Computed values

Compound	Symmetry	System	Method	Result
lanthanum silver carbide La5Ag2C2	No. 55	-	DFT-r2SCAN	electron occupation of the 5d subshell per lanthanum atom 2.1; occupied La 5d band centre relative to EF -1.52 eV; electron occupation of the 4f subshell per lanthanum atom 0.1; occupied La 4f band centre relative to EF -1.56 eV; electron occupation of the 4d subshell per silver atom 9.7; occupied Ag 4d band centre relative to EF -5.03 eV
rutile tin(IV) oxide	-	+1.6% [110] uniaxial strain	DFT-PBEsol	strain energy 3.096 meV per atom; stress along the uniaxial loading direction (positive for tension) 5.021 GPa